[r2SCAN+rVV10] monoclinic Rb3NaTh2S6 (space group C2/m): vibrational entropy (50 K) = 64 J/(mol K), vibrational entropy (100 K) = 172 J/(mol K), vibrational entropy (200 K) = 338 J/(mol K), vibrational entropy (298 K) = 449 J/(mol K), vibrational entropy (600 K) = 652 J/(mol K), vibrational entropy (1000 K) = 803 J/(mol K)
[PBEsol+DMFT] orthorhombic VW2GeSi5 (space group Fmm2): electronic heat capacity coefficient γ = 8.037 mJ/(mol K²)
[r²SCAN] rhombohedral Ca4IrO6 (space group R-3c): isochoric heat capacity (50 K) = 29 J/(mol K), isochoric heat capacity (100 K) = 96 J/(mol K), isochoric heat capacity (200 K) = 185 J/(mol K), isochoric heat capacity (298 K) = 224 J/(mol K), isochoric heat capacity (600 K) = 260 J/(mol K), isochoric heat capacity (1000 K) = 270 J/(mol K)
[PBEsol+DMFT] Pd2AuCu (space group P4/mmm): electronic heat capacity coefficient γ = 4.396 mJ/(mol K²)